[r2SCAN meta-GGA] Au2 Ir1 La4 Pt1(111) slab (P2/m, No. 10), terminated by Au2 Ir1 La4 Pt1 over Au2 Ir1 La4 Pt1: WF = 3.13 eV
[r2SCAN meta-GGA] B1 Ta1 W2(118) slab (I41/amd, No. 141): WF = 4.25 eV
[rMS-RPBEl] Al4 Ti2 Y1(100) slab (I4/mmm, No. 139), t_film = 6.8 Å: WF = 4.26 eV
[r2SCAN meta-GGA] Ni4 Te1 Zn3(001) slab (P4/nmm, No. 129): WF = 4.44 eV
[r2SCAN meta-GGA] Mn3 O2 Sb2 Sr2(001) slab (I4/mmm, No. 139), terminated by half a plane of Sr over MnO2: WF = 2.68 eV
[r2SCAN meta-GGA] Ir2 Pt1 Sb3 Ta1 Y2(001) slab (I-4m2, No. 119): WF = 3.29 eV
[HSE06 hybrid DFT] Ti2Co2NiSi4 (P-3m1), (11-20) surface, 7.6 Å film: WF = 4.44 eV
[r2SCAN meta-GGA] Nb1 Rh5(100) slab (Cmmm, No. 65), t_film = 7.7 Å: WF = 4.74 eV
[r2SCAN meta-GGA] Sc5 Te3(010) slab (Pnma, No. 62): WF = 3.39 eV
[r2SCAN meta-GGA] Ni7PtSi8 (P-1), (11-2) surface, no spin: WF = 5.17 eV
[r2SCAN meta-GGA] TbNiGe3 (Cmmm), (001) surface, ending in TbGe over NiGe2: WF = 3.69 eV
[r2SCAN meta-GGA] Ca2 Ge1 Ir2(001) slab (C2/c, No. 15), terminated by Ca over Ir: WF = 2.51 eV
[DFT (PBEsol)] Zr3O2 (R-3c), (10-11) surface: WF = 2.95 eV
[r2SCAN+rVV10] Ag3 S2 Se2 V1(201) slab (Cmm2, No. 35), terminated by 3 Ag over Se: WF = 5.95 eV
[MVS] YbSn3, (111) film, about 11 Å thick, with In for the outermost Sn: WF = 3.80 eV
[r2SCAN meta-GGA] Cu2 Si2 Zr1(114) slab (I4/mmm, No. 139): WF = 4.32 eV
[r2SCAN meta-GGA] ScMgIn (P63/mmc), (21-30) surface: WF = 4.01 eV
[r2SCAN+rVV10] K1 O3 W1(10-10) slab (P63/mmc, No. 194): WF = 2.80 eV
[r2SCAN meta-GGA] Ag2 Al1 Sc1(110) slab (Fm-3m, No. 225), terminated by Ag2 Al1 Sc1 over Ag2 Al1 Sc1: WF = 3.97 eV
[DFT (PBEsol)] Al2 O1 Sc6(111) slab (Fm-3m, No. 225), t_film = 5.1 Å: WF = 3.92 eV
[r2SCAN meta-GGA] LaAu2GaSn (P4/nmm), (101) surface, ending in 2 La over AuGa: WF = 2.49 eV
[r2SCAN meta-GGA] C1 Si3(101) slab (P-4m2, No. 115), terminated by SiC over Si: WF = 4.03 eV
[r2SCAN meta-GGA] Ba3CaZn2 (P4mm), (001) surface, ending in Ba over Zn: WF = 2.63 eV
[r2SCAN meta-GGA] Ag1 Al4 Au3 Y2(001) slab (P-4m2, No. 115), terminated by Al over AgAu: WF = 3.97 eV
[DFT-LDA] ZrCoGa2 (Cmcm), (001) surface, 9.5 Å film: WF = 4.48 eV
[r2SCAN meta-GGA] LuNiBC (P4/nmm), (111) surface, no spin: WF = 4.07 eV
[DFT (PBEsol)] Ni6 Pd1(11-20) slab (R-3m, No. 166), t_film = 5.0 Å: WF = 4.65 eV
[r2SCAN+rVV10] Au1 Bi1 Ca1(10-12) slab (P63/mmc, No. 194): WF = 3.73 eV
[r2SCAN meta-GGA] Fe1 Ge3 Mn5(10-10) slab (P63/mcm, No. 193): WF = 4.39 eV
[r2SCAN meta-GGA] Mn2 N1 Ru4(0001) slab (P-3m1, No. 164): WF = 5.68 eV
[r2SCAN meta-GGA] Ce3 Tl5(111) slab (Cmcm, No. 63), terminated by Tl over Tl and Ce: WF = 3.69 eV
[r2SCAN meta-GGA] GaTi2V2Se8 (Imm2), (011) surface, ending in Ti over 3 Se: WF = 4.00 eV